Simulation summary

Task: estimate the r2SCAN+rVV10 result for Sr2Mg2As3 [C2/m].
Answer: K/μ 1.41, longitudinal acoustic velocity 4.87 km/s, transverse elastic wave velocity vt 2.94 km/s, average sound velocity 3.25 km/s, θ_Debye 328 K and minimum lattice thermal conductivity 0.69 W/m·K

Task: estimate the r2SCAN result for ordered Ga0.3Al0.7 [C2/m] (remark: metallic, and in good metals electrons carry most of the heat).
Answer: K/μ 3.81, longitudinal acoustic velocity 5.20 km/s, transverse elastic wave velocity vt 2.29 km/s, average sound velocity 2.59 km/s, θ_Debye 304 K and minimum lattice thermal conductivity 0.85 W/m·K

Task: estimate the r2SCAN+U+rVV10 result for Re2MnO8 [C2/m].
Answer: K/μ 1.15, longitudinal acoustic velocity 2.90 km/s, transverse elastic wave velocity vt 1.84 km/s, average sound velocity 2.03 km/s, θ_Debye 247 K and minimum lattice thermal conductivity 0.62 W/m·K

Q: What does r2SCAN give for barium monoferrite (Fe2BaS4) [I4/m]?
A: The K/μ is 1.84, the longitudinal acoustic velocity is 3.68 km/s, the transverse elastic wave velocity vt is 2.07 km/s, the average sound velocity is 2.30 km/s, the θ_Debye is 241 K and the minimum lattice thermal conductivity is 0.54 W/m·K.

Q: What does r2SCAN give for V3CrB4 [Pmm2] (remark: metallic, and in good metals electrons carry most of the heat)?
A: The K/μ is 1.20, the longitudinal acoustic velocity is 10.3 km/s, the transverse elastic wave velocity vt is 6.48 km/s, the average sound velocity is 7.14 km/s, the θ_Debye is 1030 K and the minimum lattice thermal conductivity is 3.0 W/m·K.

Task: estimate the r2SCAN result for BaLaMg2Ru [P4/mmm] (remark: metallic, and in good metals electrons carry most of the heat).
Answer: K/μ 1.80, longitudinal acoustic velocity 3.82 km/s, transverse elastic wave velocity vt 2.16 km/s, average sound velocity 2.40 km/s, θ_Debye 230 K and minimum lattice thermal conductivity 0.47 W/m·K

Task: estimate the r2SCAN+rVV10 result for NiCoMnS3 [P21/m].
Answer: K/μ 1.49, longitudinal acoustic velocity 3.79 km/s, transverse elastic wave velocity vt 2.26 km/s, average sound velocity 2.50 km/s, θ_Debye 290 K and minimum lattice thermal conductivity 0.70 W/m·K

Q: What does r2SCAN give for SrO [P6_3/mmc]?
A: The K/μ is 2.91, the longitudinal acoustic velocity is 5.09 km/s, the transverse elastic wave velocity vt is 2.47 km/s, the average sound velocity is 2.78 km/s, the θ_Debye is 303 K and the minimum lattice thermal conductivity is 0.75 W/m·K.
In experiments on SrO (rock salt, Fm-3m), the longitudinal speed of sound is 5.817 km/s (single crystal, 298 K, Hill average from single-crystal constants, ultrasonic pulse), the transverse speed of sound is 3.423 km/s (single crystal, 298 K, Hill average from single-crystal constants, ultrasonic pulse) and the Debye temperature is 446 K (calorimetric, from very high temperature heat capacity).

Q: What does r2SCAN give for Zn4NiMg5 [P4/mmm] (remark: metallic, and in good metals electrons carry most of the heat)?
A: The K/μ is 2.23, the longitudinal acoustic velocity is 4.81 km/s, the transverse elastic wave velocity vt is 2.55 km/s, the average sound velocity is 2.85 km/s, the θ_Debye is 333 K and the minimum lattice thermal conductivity is 0.85 W/m·K.

Task: estimate the r2SCAN result for Al2ZnPd2Sc [P-3m1] (remark: metallic, and in good metals electrons carry most of the heat).
Answer: K/μ 2.93, longitudinal acoustic velocity 5.12 km/s, transverse elastic wave velocity vt 2.48 km/s, average sound velocity 2.79 km/s, θ_Debye 330 K and minimum lattice thermal conductivity 0.89 W/m·K

Q: What does r2SCAN+rVV10 give for In2Te5 [I4/m]?
A: The K/μ is 1.31, the longitudinal acoustic velocity is 2.71 km/s, the transverse elastic wave velocity vt is 1.67 km/s, the average sound velocity is 1.84 km/s, the θ_Debye is 168 K and the minimum lattice thermal conductivity is 0.32 W/m·K.

Task: estimate the r2SCAN result for Ni9Mg2Sc [R-3m] (remark: metallic, and in good metals electrons carry most of the heat).
Answer: K/μ 2.09, longitudinal acoustic velocity 6.11 km/s, transverse elastic wave velocity vt 3.30 km/s, average sound velocity 3.69 km/s, θ_Debye 471 K and minimum lattice thermal conductivity 1.3 W/m·K

Q: What does r2SCAN give for PuYBaO6 [P-31c]?
A: The K/μ is 2.41, the longitudinal acoustic velocity is 4.37 km/s, the transverse elastic wave velocity vt is 2.26 km/s, the average sound velocity is 2.53 km/s, the θ_Debye is 289 K and the minimum lattice thermal conductivity is 0.73 W/m·K.

Task: estimate the r2SCAN result for InAu2Ge [Pmmn] (remark: metallic, and in good metals electrons carry most of the heat).
Answer: K/μ 4.21, longitudinal acoustic velocity 3.25 km/s, transverse elastic wave velocity vt 1.38 km/s, average sound velocity 1.56 km/s, θ_Debye 169 K and minimum lattice thermal conductivity 0.44 W/m·K

Task: estimate the r2SCAN result for NiDy2As2 [P6_3/mmc] (remark: metallic, and in good metals electrons carry most of the heat).
Answer: K/μ 1.88, longitudinal acoustic velocity 4.53 km/s, transverse elastic wave velocity vt 2.53 km/s, average sound velocity 2.81 km/s, θ_Debye 306 K and minimum lattice thermal conductivity 0.71 W/m·K

Task: estimate the r2SCAN+U result for MnSiB2O6 [R-3].
Answer: K/μ 1.89, longitudinal acoustic velocity 8.93 km/s, transverse elastic wave velocity vt 4.97 km/s, average sound velocity 5.54 km/s, θ_Debye 803 K and minimum lattice thermal conductivity 2.5 W/m·K

Task: estimate the r2SCAN result for Cd2OTe [I-42d].
Answer: K/μ 4.48, longitudinal acoustic velocity 3.66 km/s, transverse elastic wave velocity vt 1.52 km/s, average sound velocity 1.72 km/s, θ_Debye 178 K and minimum lattice thermal conductivity 0.45 W/m·K

Task: estimate the r2SCAN+rVV10 result for Ba6Se5S [C2/m].
Answer: K/μ 1.73, longitudinal acoustic velocity 3.88 km/s, transverse elastic wave velocity vt 2.22 km/s, average sound velocity 2.47 km/s, θ_Debye 223 K and minimum lattice thermal conductivity 0.43 W/m·K

Q: What does r2SCAN+rVV10 give for In5AuTe8 [P-42m]?
A: The K/μ is 2.02, the longitudinal acoustic velocity is 2.87 km/s, the transverse elastic wave velocity vt is 1.57 km/s, the average sound velocity is 1.75 km/s, the θ_Debye is 160 K and the minimum lattice thermal conductivity is 0.31 W/m·K.

Q: What does r2SCAN give for HfLa2Se5 [Pnma]?
A: The K/μ is 2.02, the longitudinal acoustic velocity is 4.03 km/s, the transverse elastic wave velocity vt is 2.20 km/s, the average sound velocity is 2.45 km/s, the θ_Debye is 250 K and the minimum lattice thermal conductivity is 0.55 W/m·K.

Task: estimate the r2SCAN result for Al2Rh3La [P6/mmm] (remark: metallic, and in good metals electrons carry most of the heat).
Answer: K/μ 1.98, longitudinal acoustic velocity 5.54 km/s, transverse elastic wave velocity vt 3.04 km/s, average sound velocity 3.39 km/s, θ_Debye 389 K and minimum lattice thermal conductivity 0.96 W/m·K

Q: What does r2SCAN give for Ni3CoLa2 [R-3m] (remark: metallic, and in good metals electrons carry most of the heat)?
A: The K/μ is 3.91, the longitudinal acoustic velocity is 3.80 km/s, the transverse elastic wave velocity vt is 1.66 km/s, the average sound velocity is 1.87 km/s, the θ_Debye is 220 K and the minimum lattice thermal conductivity is 0.62 W/m·K.

Task: estimate the r2SCAN result for RhNi2Mn3As3 [Amm2] (remark: metallic, and in good metals electrons carry most of the heat).
Answer: K/μ 2.65, longitudinal acoustic velocity 4.95 km/s, transverse elastic wave velocity vt 2.48 km/s, average sound velocity 2.78 km/s, θ_Debye 343 K and minimum lattice thermal conductivity 0.94 W/m·K

Q: What does r2SCAN+rVV10 give for La6SbAs2P3 [C2/m] (remark: metallic, and in good metals electrons carry most of the heat)?
A: The K/μ is 1.63, the longitudinal acoustic velocity is 4.79 km/s, the transverse elastic wave velocity vt is 2.78 km/s, the average sound velocity is 3.09 km/s, the θ_Debye is 298 K and the minimum lattice thermal conductivity is 0.61 W/m·K.

Task: estimate the r2SCAN+rVV10 result for BeCd3Te4 [P-43m].
Answer: K/μ 2.64, longitudinal acoustic velocity 3.50 km/s, transverse elastic wave velocity vt 1.76 km/s, average sound velocity 1.97 km/s, θ_Debye 186 K and minimum lattice thermal conductivity 0.39 W/m·K

Task: estimate the r2SCAN+rVV10 result for DyTlSe2 [R-3m].
Answer: K/μ 1.70, longitudinal acoustic velocity 3.29 km/s, transverse elastic wave velocity vt 1.89 km/s, average sound velocity 2.10 km/s, θ_Debye 205 K and minimum lattice thermal conductivity 0.42 W/m·K

Task: estimate the r2SCAN+rVV10 result for BiPtBaSb [Cmcm] (remark: metallic, and in good metals electrons carry most of the heat).
Answer: K/μ 2.60, longitudinal acoustic velocity 3.16 km/s, transverse elastic wave velocity vt 1.60 km/s, average sound velocity 1.79 km/s, θ_Debye 173 K and minimum lattice thermal conductivity 0.37 W/m·K

Q: What does r2SCAN give for RhNi6Fe [P-6m2] (remark: metallic, and in good metals electrons carry most of the heat)?
A: The K/μ is 2.57, the longitudinal acoustic velocity is 5.90 km/s, the transverse elastic wave velocity vt is 2.98 km/s, the average sound velocity is 3.35 km/s, the θ_Debye is 445 K and the minimum lattice thermal conductivity is 1.3 W/m·K.

Q: What does r2SCAN give for AlZr4Sc3 [Immm] (remark: metallic, and in good metals electrons carry most of the heat)?
A: The K/μ is 1.90, the longitudinal acoustic velocity is 5.30 km/s, the transverse elastic wave velocity vt is 2.95 km/s, the average sound velocity is 3.28 km/s, the θ_Debye is 344 K and the minimum lattice thermal conductivity is 0.77 W/m·K.

Q: What does r2SCAN+U give for RbU(BO3)2 [R-3]?
A: The K/μ is 1.90, the longitudinal acoustic velocity is 3.85 km/s, the transverse elastic wave velocity vt is 2.14 km/s, the average sound velocity is 2.39 km/s, the θ_Debye is 289 K and the minimum lattice thermal conductivity is 0.75 W/m·K.

Task: estimate the r2SCAN result for AlHf3O [Cmcm] (remark: metallic, and in good metals electrons carry most of the heat).
Answer: K/μ 1.82, longitudinal acoustic velocity 4.87 km/s, transverse elastic wave velocity vt 2.74 km/s, average sound velocity 3.05 km/s, θ_Debye 357 K and minimum lattice thermal conductivity 0.89 W/m·K

Task: estimate the r2SCAN result for AlTi3 [Pm-3n] (remark: metallic, and in good metals electrons carry most of the heat).
Answer: K/μ 1.83, longitudinal acoustic velocity 6.75 km/s, transverse elastic wave velocity vt 3.79 km/s, average sound velocity 4.22 km/s, θ_Debye 491 K and minimum lattice thermal conductivity 1.2 W/m·K
Experimentally, Ti0.75Al0.25 (alloy, α2) has a Debye temperature of 495 K (calorimetric, low-temperature calorimetry).